First-principles data

crystal; space group; system; method; remark; result
Sr2CaIn2As4; C2/m; electrons; r²SCAN + SOC; The undoped crystal's own electrons and holes change the coefficient by 10 μV/K or more up to 10¹⁸ per cm³ at 600 K and up to 10¹⁹ at 900 K, and the second set's often at heavier doping and lower temperature too. Those values hang on the gap, and on giving electrons and holes the same relaxation time. r2SCAN usually makes a gap too narrow. HSE06 gives these bands a gap of 0.73 eV; highest power factor over relaxation time (with a coefficient of at least 100 microvolt per K, 300 K) 4.7 ×10¹⁰ W/(m K² s)
Cu₂GeO₃; Cc; holes; r²SCAN + SOC; The undoped crystal's own electrons and holes change the coefficient by 10 μV/K or more up to 10¹⁸ per cm³ at 300 K, up to 10²⁰ at 600 K and up to 10²¹ at 900 K, and the second set's often at heavier doping and lower temperature too. Those values, of which some even have their sign reversed, hang on the gap, and on giving electrons and holes the same relaxation time. r2SCAN usually makes a gap too narrow. HSE06 gives these bands a gap of 1.53 eV; "highest power factor over relaxation time (300 K) 9.9 ×10¹⁰ W/(m K² s); highest power factor over relaxation time (600 K) 15 ×10¹⁰ W/(m K² s); highest power factor over relaxation time (900 K) 12 ×10¹⁰ W/(m K² s)"
ScGa3N4; Cm; holes; r²SCAN + SOC; -; "highest power factor over relaxation time (300 K) 19 ×10¹⁰ W/(m K² s); highest power factor over relaxation time (600 K) 38 ×10¹⁰ W/(m K² s); highest power factor over relaxation time (900 K) 46 ×10¹⁰ W/(m K² s)"
CaPtO3; Cmcm; holes; r²SCAN + SOC; -; "highest power factor over relaxation time (300 K) 30 ×10¹⁰ W/(m K² s); highest power factor over relaxation time (600 K) 42 ×10¹⁰ W/(m K² s); highest power factor over relaxation time (900 K) 45 ×10¹⁰ W/(m K² s)"
K2TiS3; C2/c; holes; HSE06 + SOC; -; "highest power factor over relaxation time (300 K) 15 ×10¹⁰ W/(m K² s); highest power factor over relaxation time (600 K) 31 ×10¹⁰ W/(m K² s); highest power factor over relaxation time (900 K) 44 ×10¹⁰ W/(m K² s)"
Na2CS3; C2/c; electrons; HSE06 + SOC; -; "highest power factor over relaxation time (300 K) 8.7 ×10¹⁰ W/(m K² s); highest power factor over relaxation time (600 K) 19 ×10¹⁰ W/(m K² s); highest power factor over relaxation time (900 K) 29 ×10¹⁰ W/(m K² s)"
C₁₀H₈AgN₃O₂; P2/c; holes; r²SCAN + SOC; The undoped crystal's own electrons and holes change the coefficient by 10 μV/K or more up to 10¹⁹ per cm³ at 900 K, and the second set's often at heavier doping and lower temperature too. Those values hang on the gap, and on giving electrons and holes the same relaxation time. r2SCAN usually makes a gap too narrow. HSE06 gives these bands a gap of 2.16 eV; "highest power factor over relaxation time (300 K) 14 ×10¹⁰ W/(m K² s); highest power factor over relaxation time (600 K) 25 ×10¹⁰ W/(m K² s); highest power factor over relaxation time (900 K) 31 ×10¹⁰ W/(m K² s)"
CaLaAl₃O₇; P2₁; holes; HSE06 + SOC; The holes are so heavy that they may hop rather than move in bands, which the calculation assumes; "highest power factor over relaxation time (300 K) 6.8 ×10¹⁰ W/(m K² s); highest power factor over relaxation time (600 K) 9.5 ×10¹⁰ W/(m K² s); highest power factor over relaxation time (900 K) 10 ×10¹⁰ W/(m K² s)"
Cs3GeF7; P4/mbm; holes; r²SCAN + SOC; -; "highest power factor over relaxation time (600 K) 41 ×10¹⁰ W/(m K² s); highest power factor over relaxation time (900 K) 41 ×10¹⁰ W/(m K² s)"
Sr4BiNTe; I4mm; electrons; HSE06 + SOC; -; "highest power factor over relaxation time (300 K) 2.7 ×10¹⁰ W/(m K² s); highest power factor over relaxation time (600 K) 9.1 ×10¹⁰ W/(m K² s); highest power factor over relaxation time (900 K) 18 ×10¹⁰ W/(m K² s)"
ε-Bi₂O₃; -; holes; HSE06 + SOC; -; highest power factor over relaxation time (with a coefficient of at least 100 microvolt per K, 300 K) 4.6 ×10¹⁰ W/(m K² s)
KZn₂(BO₃)Cl₂; R32; holes; r²SCAN + SOC; -; "highest power factor over relaxation time (300 K) 13 ×10¹⁰ W/(m K² s); highest power factor over relaxation time (600 K) 22 ×10¹⁰ W/(m K² s); highest power factor over relaxation time (900 K) 24 ×10¹⁰ W/(m K² s)"
Mg₅Te₄S; I4̄m2; holes; r²SCAN + SOC; -; "highest power factor over relaxation time (300 K) 6.5 ×10¹⁰ W/(m K² s); highest power factor over relaxation time (600 K) 20 ×10¹⁰ W/(m K² s); highest power factor over relaxation time (900 K) 36 ×10¹⁰ W/(m K² s)"
MgBeTe₂; I4̄2d; n-type carriers; HSE06 + SOC; -; "highest power factor over relaxation time (300 K) 6.8 ×10¹⁰ W/(m K² s); highest power factor over relaxation time (600 K) 22 ×10¹⁰ W/(m K² s); highest power factor over relaxation time (900 K) 40 ×10¹⁰ W/(m K² s)"
CsSH; I4/m; holes; r²SCAN + SOC; -; "highest power factor over relaxation time (300 K) 14 ×10¹⁰ W/(m K² s); highest power factor over relaxation time (600 K) 34 ×10¹⁰ W/(m K² s); highest power factor over relaxation time (900 K) 42 ×10¹⁰ W/(m K² s)"
Ca2CdP2; Cmc21; holes; HSE06 + SOC; -; "highest power factor over relaxation time (300 K) 7.1 ×10¹⁰ W/(m K² s); highest power factor over relaxation time (600 K) 23 ×10¹⁰ W/(m K² s); highest power factor over relaxation time (900 K) 41 ×10¹⁰ W/(m K² s)"
ScIr₃Si₇; R3̄c; n-type carriers; r²SCAN + SOC; The undoped crystal's own electrons and holes change the coefficient by 10 μV/K or more up to 10²⁰ per cm³ at 300 K, up to 10²¹ at 600 K and up to 10²¹ at 900 K, and the second set's often at heavier doping and lower temperature too. Those values hang on the overlap, and on giving electrons and holes the same relaxation time. HSE06 gives these bands no gap; "highest power factor over relaxation time (300 K) 6.0 ×10¹⁰ W/(m K² s); highest power factor over relaxation time (600 K) 14 ×10¹⁰ W/(m K² s); highest power factor over relaxation time (900 K) 16 ×10¹⁰ W/(m K² s)"
HfTiO₄; I4̄m2; holes; HSE06 + SOC; -; "highest power factor over relaxation time (300 K) 11 ×10¹⁰ W/(m K² s); highest power factor over relaxation time (600 K) 27 ×10¹⁰ W/(m K² s); highest power factor over relaxation time (900 K) 43 ×10¹⁰ W/(m K² s)"
Cd7ZnTe8; F-43m; electrons; r²SCAN + SOC; -; "highest power factor over relaxation time (300 K) 1.2 ×10¹⁰ W/(m K² s); highest power factor over relaxation time (600 K) 3.2 ×10¹⁰ W/(m K² s); highest power factor over relaxation time (900 K) 5.8 ×10¹⁰ W/(m K² s)"
Mg3AsN; P4/mbm; holes; r²SCAN + SOC; -; "highest power factor over relaxation time (300 K) 5.4 ×10¹⁰ W/(m K² s); highest power factor over relaxation time (600 K) 21 ×10¹⁰ W/(m K² s); highest power factor over relaxation time (900 K) 48 ×10¹⁰ W/(m K² s)"
ZrGeTe₃Se; Cmc2₁; n-type carriers; HSE06 + SOC; -; "highest power factor over relaxation time (300 K) 7.4 ×10¹⁰ W/(m K² s); highest power factor over relaxation time (600 K) 18 ×10¹⁰ W/(m K² s); highest power factor over relaxation time (900 K) 24 ×10¹⁰ W/(m K² s)"
CuMg₂InS₄; I4̄2m; n-type carriers; r²SCAN + SOC; -; "highest power factor over relaxation time (300 K) 1.9 ×10¹⁰ W/(m K² s); highest power factor over relaxation time (600 K) 5.2 ×10¹⁰ W/(m K² s); highest power factor over relaxation time (900 K) 9.3 ×10¹⁰ W/(m K² s)"
Cu₂HgSiTe₃S; Cm; holes; r²SCAN + SOC; The undoped crystal's own electrons and holes change the coefficient by 10 μV/K or more up to 10¹⁸ per cm³ at 300 K, up to 10¹⁹ at 600 K and up to 10²⁰ at 900 K, and the second set's often at heavier doping and lower temperature too. Those values, of which some even have their sign reversed, hang on the gap, and on giving electrons and holes the same relaxation time. r2SCAN usually makes a gap too narrow. HSE06 gives these bands a gap of 0.70 eV; "highest power factor over relaxation time (with a coefficient of at least 100 microvolt per K, 300 K) 3.9 ×10¹⁰ W/(m K² s); highest power factor over relaxation time (with a coefficient of at least 100 microvolt per K, 600 K) 26 ×10¹⁰ W/(m K² s)"
melilite-type Sr₂ZnGe₂OS₆; -; holes; HSE06 + SOC; -; "highest power factor over relaxation time (300 K) 16 ×10¹⁰ W/(m K² s); highest power factor over relaxation time (600 K) 20 ×10¹⁰ W/(m K² s); highest power factor over relaxation time (900 K) 20 ×10¹⁰ W/(m K² s)"
CdGaAsS; R3m; n-type carriers; r²SCAN + SOC; -; "highest power factor over relaxation time (300 K) 1.1 ×10¹⁰ W/(m K² s); highest power factor over relaxation time (600 K) 3.0 ×10¹⁰ W/(m K² s); highest power factor over relaxation time (900 K) 5.6 ×10¹⁰ W/(m K² s)"
La3WO6(BO3); P63; holes; HSE06 + SOC; The holes are so heavy that they may hop rather than move in bands, which the calculation assumes; "highest power factor over relaxation time (300 K) 9.1 ×10¹⁰ W/(m K² s); highest power factor over relaxation time (600 K) 11 ×10¹⁰ W/(m K² s); highest power factor over relaxation time (900 K) 10 ×10¹⁰ W/(m K² s)"
Pb2(C2O4)Cl2; C2/m; electrons; r²SCAN + SOC; -; "highest power factor over relaxation time (300 K) 13 ×10¹⁰ W/(m K² s); highest power factor over relaxation time (600 K) 21 ×10¹⁰ W/(m K² s); highest power factor over relaxation time (900 K) 22 ×10¹⁰ W/(m K² s)"
Bi(BF₄)₃; P6₃/m; n-type carriers; r²SCAN + SOC; The electrons are so heavy that they may hop rather than move in bands, which the calculation assumes; "highest power factor over relaxation time (300 K) 8.6 ×10¹⁰ W/(m K² s); highest power factor over relaxation time (600 K) 7.1 ×10¹⁰ W/(m K² s); highest power factor over relaxation time (900 K) 5.4 ×10¹⁰ W/(m K² s)"
BaZnSn₂F₈; P1̄; n-type carriers; r²SCAN + SOC; -; "highest power factor over relaxation time (300 K) 14 ×10¹⁰ W/(m K² s); highest power factor over relaxation time (600 K) 38 ×10¹⁰ W/(m K² s); highest power factor over relaxation time (900 K) 56 ×10¹⁰ W/(m K² s)"
Bi₆SeO₁₂; R3̄; n-type carriers; HSE06 + SOC; -; "highest power factor over relaxation time (300 K) 11 ×10¹⁰ W/(m K² s); highest power factor over relaxation time (600 K) 20 ×10¹⁰ W/(m K² s); highest power factor over relaxation time (900 K) 24 ×10¹⁰ W/(m K² s)"
RuPSe; P21/c; electrons; HSE06 + SOC; -; "highest power factor over relaxation time (300 K) 7.2 ×10¹⁰ W/(m K² s); highest power factor over relaxation time (600 K) 20 ×10¹⁰ W/(m K² s); highest power factor over relaxation time (900 K) 39 ×10¹⁰ W/(m K² s)"
KPrS₂; R3̄m; holes; r²SCAN + SOC; -; "highest power factor over relaxation time (300 K) 6.8 ×10¹⁰ W/(m K² s); highest power factor over relaxation time (600 K) 27 ×10¹⁰ W/(m K² s); highest power factor over relaxation time (900 K) 46 ×10¹⁰ W/(m K² s)"